DFT results

Rb6MgS4 (P63mc), at 300 K by r²SCAN+rVV10 → median free path (heat carriers) 38 nm, median speed (heat carriers) 1.7 km/s, median lifetime (heat carriers) 17 ps
tetragonal BaSrMg$_{2}$Si$_{2}$ (#99), at 600 kelvin by DFT (r2SCAN) → median free path (heat carriers) 23 nm, median speed (heat carriers) 2.6 km/s, median lifetime (heat carriers) 8.6 ps